compound; space group; system; method; result
LiYPd2As2; P63/mmc; -; DFT-r2SCAN; net magnetic moment μ 0.0 μ_B/atom
KAuS; Cmcm, No. 63; -; r2SCAN+rVV10; calculated Kane energy E_P of the lowest direct interband transition 0.50 eV
Ag3Au5S4; P1; -; DFT-HSE06; calculated minimum vertical gap between the valence and conduction bands 0.93 eV
zircon-type LuVO4; I4_1/amd, No. 141; at 6 GPa; DFT-PBEsol; "G_H 57.35 GPa; Hill-averaged Young's modulus 155.2 GPa; elastic modulus C11 319.3 GPa; elastic modulus C12 78.34 GPa; elastic modulus C13 111.4 GPa"